First-principles data

Formula & Space group & System & Functional & Result \\
\hline
(11$\bar{2}$0) Co$_2$Mn$_2$SiGe surface & P$\bar{6}$m2 & 6.0 Å film & HSE06 & N(E) within ~0.2 eV of E$_F$ 0.201 states/eV per atom; spin polarisation in the vicinity of the Fermi level 15.41 %; maximum atom-resolved spin moment 3.933 μB \\
FeIr6Zn & P4/mmm & - & r2SCAN & magnitude of the spin contribution to the iron magnetic moment in the presence of SOC 3.15 μB \\